calcium neptunium zirconium oxide (CaNpZrO₆) (P3̄1c)
functional: r²SCAN+U
net spin moment: 0.11 Bohr magnetons per atom

praseodymium chromium oxide (PrCrO₄) (I4₁/amd), (110)-oriented surface, 5.1 Å thick film
functional: PBEsol
net spin moment: 0.50 Bohr magnetons per atom